Calculated properties

| compound | space group | functional | result |
|---|---|---|---|
| wurtzite GaN | P63mc | r²SCAN-L | unit cell volume 46.20 Å³; number of formula units Z 2; volume per atom 11.55 Å³ |
| Cd3Mg3SSe5 | P3m1 | DFT-PBE | volume of the conventional unit cell 332.3 Å³; number of atoms in the cell 12 |
| AlMg₂ | P6₃/mmc | DFT-r2SCAN | unit cell volume (Z = 2) 122.6 Å³ |
| Cd₂Hg₂Mg₂S₅Te | C2 | DFT-r2SCAN | unit cell volume (Z = 2) 628.4 Å³ |
| CoIr | Fddd | PET-OMat-S (machine-learned potential) | cell volume V 201.0 Å³; number of atoms in the cell 16 |
| Cl₆HfSr | R3̄ | r²SCAN+rVV10 | unit cell volume (hexagonal axes) 665.0 Å³; number of atoms in the cell 24 |
| PtTi₂V | Ama2 | MACE-MPA-0 (machine-learned potential) | unit cell volume 244.9 Å³; number of atoms in the cell 16 |
| Al₅Cu | P3̄m1 | r²SCAN+SOC | cell volume V 90.67 Å³; number of formula units Z 1; volume per atom 15.11 Å³ |
| As₃In₈P₅ | Pm | DFT-PBE | volume of the conventional unit cell 440.3 Å³; number of formula units Z 1 |
| BrClNb₂O₄ | P1̄ | r²SCAN+rVV10 | cell volume 267.4 Å³; number of atoms in the cell 16; volume per atom 16.71 Å³ |
| AgNTi₂Zr | P4/mmm | r²SCAN+D3(BJ)+SOC | cell volume V (5 atoms) 75.57 Å³ |
| Co₃Fe | R3̄m | MEAM (force field) | unit cell volume (hexagonal axes, Z = 3) 135.5 Å³ |
| AsZr₂ | I4/mmm | r²SCAN+rVV10 | unit cell volume 234.5 Å³; number of atoms in the cell 12 |
| CsCu₃O₂ | P3̄m1 | DFT-HSE06 | unit cell volume 135.3 Å³; number of formula units Z 1; volume per atom 22.55 Å³ |
| wadeite-type HfK₂O₉Si₃ | - | DFT-r2SCAN | cell volume (30 atoms) 421.5 Å³; volume per atom 14.05 Å³ |
| FeNi6Au | P4/mmm | DFT-r2SCAN | volume of the unit cell (8 atoms) 92.48 Å³; volume per atom 11.56 Å³ |
| C₁₁H₁₁N₅O₇ | Cc | r²SCAN+rVV10 | unit cell volume (Z = 4) 1278 Å³ |
| BrPPbSr | R3m | DFT-r2SCAN | unit cell volume (hexagonal axes, Z = 3) 380.9 Å³ |
| CaYGe2 | Amm2 | PET-OMAD-S (machine-learned potential) | conventional cell volume 181.7 Å³; number of formula units Z 2; volume per atom 22.71 Å³ |
| PtZn₁₆Zr₂ | R3m | DFT-r2SCAN | unit cell volume (hexagonal axes) 838.5 Å³; number of atoms in the cell 57; volume per atom 14.71 Å³ |
| Ca₂₄Mg₇O₃₂Pt | C2/m | PBE0 | unit cell volume (Z = 2) 1633 Å³ |
| HfO₄Sn | Cmmm | MACE-MPA-0 (machine-learned potential) | cell volume V 152.3 Å³; number of atoms in the cell 12 |
| cubic spinel CdCr₂O₄ | - | r²SCAN0 | cell volume 628.9 Å³; number of formula units Z 8 |
| FGaH₂ | P4/mmm | PET-MAD-S 1.6 (machine-learned potential) | volume of the conventional unit cell (Z = 1) 45.18 Å³; volume per atom 11.29 Å³ |